Simulation summary

Calculations on rhombohedral MgTiN2 (R-3m, no. 166) with r2SCAN yield an enthalpy of formation of -1.56 eV per atom.

With r²SCAN+rVV10, we obtain for a (114)-oriented tetragonal HfRhCu2 surface (I4/mmm, no. 139) an electron work function of 4.32 eV.

Calculations on monoclinic Rb2NaZn2H5C4O14 (P21/c, no. 14) with HSE06 yield a computed direct gap E_g^dir of 6.33 eV and a computed E_g^SOC of 6.33 eV.

Calculations on Cl substituting for B in hexagonal TbRh3B2 (P6/mmm, no. 191) (1/12 substitution) with r2SCAN yield an average DOS within approximately ±0.4 eV of the Fermi level of 0.459 states/eV per atom, an electron spin polarization in an energy window around E_F of -19.64 %, a total spin magnetic moment of the cell of 36.62 μ_B and a largest on-site spin moment of 5.871 μ_B.

Calculations on a neutral Ge antisite on the Mn site in tetragonal YCuMnGe2 (I-4m2, no. 119) (relative to the pure elements, supercell of 25 atoms) with PBEsol yield an E_form of 0.82 eV.

With HSE06 + spin-orbit coupling, we obtain for conduction electrons in orthorhombic bromine mononitrate (NO3Br) (P212121, no. 19) a peak τ-scaled power factor σS²/τ at 300 K under the constraint abs(S) ≥ 100 μV K⁻¹ of 33 ×10¹⁰ W/(m K² s).

Calculations on a (0001)-oriented hexagonal lanthanum(III) oxide surface (O-terminated, with La beneath) with r2SCAN yield a direction-averaged surface stress (tensile positive) of 3.1 N/m.

With HSE06 + spin-orbit coupling, we obtain for CsAuTe (Pmma) an undoped electrical conductivity over relaxation time along the a axis at 900 K of 0.00036 ×10¹⁸ per Ω m s, an intrinsic electrical conductivity in the b direction divided by the relaxation time at 900 K of 0.00012 ×10¹⁸ per Ω m s and a σ_cc/τ at zero doping and T = 900 K of 8.5e-05 ×10¹⁸ per Ω m s.

With r2SCAN, we obtain for γ-Zn3(PO4)2 (P21/c) an rms atomic displacement of zinc per Cartesian direction at 298 K of 0.100 Å, an rms atomic displacement of phosphorus per Cartesian direction at 298 K of 0.080 Å and an rms atomic displacement of oxygen per Cartesian direction at 298 K of 0.104 Å.

With r²SCAN+rVV10, we obtain for the 237Np Mössbauer parameters of hexagonal FrNpTe2 (P63/mmc, no. 194) a neptunium isomer shift referenced to NpAl2 of 25 mm/s.

With r²SCAN+U shifted to the HSE06 gap, we obtain for Ce5C2Br9 (Pnma) a zero-frequency electronic refractive index of 2.16, an electronic part of the relative permittivity (ε_el) of 4.67, a refractive index at 589 nm of 2.30, a birefringence Δn at long wavelengths of 0.109, a birefringence value (Δn) at λ = 589 nm of 0.162 and a direct optical absorption onset E_onset at 1 μm⁻¹ of 2.73 eV.

With r2SCAN, we obtain for cubic Nb6RuIn (Pm-3, no. 200) a ħω_ph at 50% of cumulative ρ(77 K) of 16 meV.